Simulation summary

r2SCAN+rVV10 run on ZnSn0.875Ge0.125As2 (I-42d, no. 122), chemically disordered alloy finished: mean nearest neighbour distances (Sn–As) = 2.61 Å, mean nearest neighbour distances (Ge–As) = 2.46 Å
r2SCAN+rVV10 run on Sn0.486Ba0.514Te (Fm-3m, no. 225), chemically disordered alloy finished: mean nearest neighbour distances (Sn–Te) = 3.29 Å, mean nearest neighbour distances (Ba–Te) = 3.45 Å
r2SCAN+U run on YTi0.5V0.5O3 (Pnma, no. 62), chemically disordered alloy finished: mean nearest neighbour distances (Ti–O) = 2.00 Å, mean nearest neighbour distances (V–O) = 2.08 Å